Calculated properties

1. Fe$_2$Ni$_2$Pd$_3$ (C2/m, No. 12): r2SCAN formation enthalpy -0.07 eV/atom
2. LaYNi2Au (Pmma), 2 + 2 superlattice: PBEsol formation enthalpy -0.56 eV/atom
3. CuAs$_3$O$_8$ (C2/m, No. 12): SevenNet-0 (machine-learned potential) formation enthalpy -1.01 eV/atom
4. ZnCd2O3 (Cmc21): PBEsol+D3 (remark: doubtful: it includes the strain energy of another functional's geometry) formation enthalpy -1.18 eV/atom